DFT results

At the DFT (r2SCAN) level, PaNiSn(100) surface (F-43m) shows a work function Φ of 3.83 eV.
According to r2SCAN with HSE06 band edges, a substitutional Li impurity at the Sr site (LiSr) in Sr<sub>2</sub>TaN<sub>3</sub> (Cmc2<sub>1</sub>) (remark: further charges may be stable) has a (0/-) defect level above the top of the valence band of 0.74 eV and a (0/-) defect level below the bottom of the conduction band of 2.55 eV.
According to PBE0, spinel FeV<sub>2</sub>O<sub>4</sub> (remark: in the listed cell's axes, as a mean over any domains of the calculated I4_1/amd structure) has an elastic constant C<sub>11</sub> of 241 GPa, an elastic constant C<sub>12</sub> of 160 GPa, an elastic constant C<sub>13</sub> of 160 GPa, an elastic constant C<sub>33</sub> of 241 GPa, an elastic constant C<sub>44</sub> of 86.0 GPa and an elastic constant C<sub>66</sub> of 86.0 GPa.
According to r2SCAN + SOC, arsenopyrite-type CoSb<sub>2</sub> (remark: The undoped crystal's own electrons and holes change the coefficient by 10 μV/K or more up to 10²⁰ per cm³ at 300 K, up to 10²⁰ at 600 K and up to 10²¹ at 900 K, and the second set's often at heavier doping and lower temperature too. Those values, of which some even have their sign reversed, hang on the overlap, and on giving electrons and holes the same relaxation time. HSE06 gives these bands no gap) has a Seebeck coefficient S of the undoped material at 300 K along the principal axis of lowest conductivity of 51 μV K⁻¹, a Seebeck coefficient S of the undoped material at 600 K along the principal axis of lowest conductivity of 64 μV K⁻¹ and a Seebeck coefficient S of the undoped material at 900 K along the principal axis of lowest conductivity of 61 μV K⁻¹.
At the DFT (r2SCAN) level, SrCaCuSi<sub>3</sub> (Fmmm) shows a cell volume per atom of 21.5 Å3/atom.
According to r2SCAN with HSE06 band edges, crystalline Mo on amorphous HfSiO4 with 4.5 O/nm² between them (remark: a learned potential made the glass; doubtful) has a φ<sub>Bp</sub> of 4.169 eV.
At the r2SCAN+U level, CuMgGe<sub>2</sub>O<sub>6</sub> (C2/c) shows a Curie–Weiss temperature of -3.1 K.
At the r2SCAN, with a core hole level, Li<sub>4</sub>Al<sub>3</sub>NbO<sub>8</sub> (R3m) (element: O) shows an average O 1s core-electron binding energy (CEBE) in the core-hole approach of 531.08 eV and a maximum O 1s BE difference between sites of 0.64 eV.
According to r2SCAN+rVV10, C18H28FeN14O2Se2 (P-1) has an E_above_hull of 198 meV atom⁻¹, a cohesive energy per atom of 4.54 eV/atom and a D<sub>calc</sub> of 1.84 g/cm³.
According to r2SCAN+U+rVV10, BaCu<sub>2</sub>MnCl<sub>8</sub> (C2/m) has a total magnetic moment per atom of 0.25 μB per atom.
At the r2SCAN+rVV10 and r2SCAN level, BaSnOTe (Pnma) shows a frequency of the strongest IR mode of 535 cm^-1, an infrared intensity I<sub>IR</sub> of the strongest IR-active phonon of 541 km/mol, a total IR intensity of 2273 km/mol and a maximum polar-mode LO frequency ω<sub>LO</sub> of 576 cm^-1.
At the GLLB-SC level, monoclinic Ga<sub>2</sub>S<sub>3</sub> (+1.12% shear deformation between [001] and [010]) shows a CBM effective mass of 0.30 m_0.
At the r2SCAN+rVV10 level, trigonal Te (10-10) on top of orthorhombic Ba<sub>2</sub>In<sub>2</sub>O<sub>5</sub> (100) shows a shortest distance across the interface of 1.92 Å.
According to TPSS, BaPdRhGe<sub>2</sub> (I-4m2) has a formation energy per atom of -0.66 eV/atom.
At the r2SCAN+U+rVV10 level, Cs<sub>2</sub>AgNiCl<sub>6</sub> (I4/mmm) shows an electric field gradient (EFG) V<sub>zz</sub> at cesium nuclei of 0.57 ×10²¹ V/m², an EFG asymmetry (Cs) of 0.00, a magnitude of C<sub>Q</sub>(Cs) of 0.047 MHz, a highest ν<sub>NQR</sub>(Cs) of 0.010 MHz, an electric field gradient (EFG) V<sub>zz</sub> at silver nuclei of -4.49 ×10²¹ V/m² and an EFG asymmetry (Ag) of 0.00.
According to DFT (r2SCAN), Ba<sub>2</sub>AgZn<sub>4</sub>Si<sub>3</sub> (P-4m2) has a cell volume per atom of 21.0 Å3/atom.
According to DFT (r2SCAN), VNi<sub>2</sub>Zn (Fm-3m) has a first-neighbor distance r(Ni–Zn) of 2.48 Å and a first-neighbor distance r(V–Ni) of 2.48 Å.
At the r2SCAN+U level, Mn<sub>3</sub>O<sub>2</sub>(BO<sub>3</sub>) (P2/m) shows a first-neighbor distance r(B–O) of 1.37 Å and a first-neighbor distance r(Mn–O) of 1.97 Å.
At the DFT (r2SCAN) level, ThAl (Cmcm) shows a DOS at the Fermi level of 0.61 per eV per atom.
According to DFT (r2SCAN), Na<sub>2</sub>ZnSiS<sub>4</sub> (I-4) has an electron density-of-states effective mass of 0.32 m_0, an effective density of states at the conduction band edge at 300 K of 4.4e+18 per cm³, a CB1–CB2 separation of 0.41 eV, a hole eff. mass of 2.7 m_0, a valence band DOS mass of 7.3 m_0 and a valence band effective density of states N<sub>v</sub> at 300 K of 5e+20 per cm³.
According to DFT (r2SCAN), CeGa<sub>2</sub>(11-20) surface (P6/mmm) (4.2 Å thick layer) has a surface energy per unit area of 1.28 J/m2.
At the PET-OMat-S (machine-learned potential) level, BeCu<sub>2</sub>GeS<sub>4</sub> (I-4) shows a frequency of the lowest Γ-point optical mode (negative values denote imaginary frequencies) of 80.24 cm^-1.
According to r2SCAN+rVV10, cubic Ir<sub>3</sub>Ge<sub>7</sub> (100) on top of face-centered cubic Au (100) has a W<sub>sep</sub> of 2.20 J/m2, a shortest distance across the interface of 2.60 Å and a work function of Ir<sub>3</sub>Ge<sub>7</sub> minus that of Au of -0.438 eV.
At the r2SCAN+rVV10 level, SbS (P-3m1) shows a calculated band gap E<sub>g</sub> of 0.00 eV.
According to r2SCAN+rVV10, ordered K<sub>0.5</sub>Na<sub>2.5</sub>Bi (P3m1) has an in-plane (ab) hole effective mass of 1.0 m_0 and a m<sub>h</sub>* along c of 47 m_0.
At the DFT (r2SCAN) level, RuZnSn (I4/mmm) shows a Ru-4d N(E<sub>F</sub>) per eV per Ru atom of 1.21, a Zn-3d N(E<sub>F</sub>) per eV per Zn atom of 0.012, a Sn-5s N(E<sub>F</sub>) per eV per Sn atom of 0.055 and a Sn-5p N(E<sub>F</sub>) per eV per Sn atom of 0.25.
According to r2SCAN with HSE06 band edges, S on As's site in Sr2Zn2As3 (C2/m) (site 4i at 0.35 0 0.71, in the growth that favours it most) has a formation energy (E<sub>F</sub> = E<sub>g</sub>/2) of 1.51 eV.
At the r2SCAN+rVV10 with HSE06 band edges level, a substitutional N impurity at the Se site (NSe) in BaHgSe<sub>2</sub> (Pmc2<sub>1</sub>) (Wyckoff 2b, (x, y, z) = (0.5, 0.02, 0.28)) shows a number of unpaired electrons per defect of charge +2 of 1, a number of unpaired electrons per defect of charge +1 of 0.00, a number of unpaired electrons per defect of charge 0 of 1 and a number of unpaired electrons per defect of charge -1 of 0.00.
At the DFT (r2SCAN) level, Ti2V2Ga3 (Cmmm) shows a Ti-3d N(E<sub>F</sub>) per eV per Ti atom of 1.01, a V-3d N(E<sub>F</sub>) per eV per V atom of 1.04, a Ga-4s N(E<sub>F</sub>) per eV per Ga atom of 0.009 and a Ga-4p N(E<sub>F</sub>) per eV per Ga atom of 0.18.
At the HSE06 with spin-orbit coupling level, Ca<sub>2</sub>Sn<sub>3</sub>O<sub>8</sub> (C2/m) shows a minimum direct gap minus fundamental gap from HSE06 with spin-orbit coupling of 0.28 eV and a HSE06 energy gap without minus with spin-orbit interaction of 0.00 eV.
According to HSE06+D3, C<sub>6</sub>H<sub>2</sub>F<sub>4</sub>O<sub>2</sub> (P2<sub>1</sub>/c) (pressure: 3 GPa) has a calculated direct gap E<sub>g</sub>,dir of 4.367 eV.
At the DFT (r2SCAN) level, KP4N7 (Pmn21) shows a m<sub>h</sub>* along c of 2.1 m_0, an a-axis hole mass m<sub>h</sub>,a of 4.6 m_0 and an effective hole mass parallel to b of 13 m_0.